| Formula | Space group | Case | Functional | Result |
|---|---|---|---|---|
| zirconium zinc silicide Zr$_5$Zn$_4$Si$_4$ | I4/m | - | r²SCAN | bulk modulus 128 GPa |
| magnesium aluminum niobium carbide MgAl$_2$Nb$_6$C$_3$ | Cm | ordered Cm structure with 33% unlike-atom pairs | r²SCAN | density 6.201 g/cm³; mean distance to the nearest neighbour 2.364 Å; lattice constant a 5.390 Å; lattice constant b 9.333 Å; lattice constant c 14.41 Å; β of the conventional cell 97.14 ° |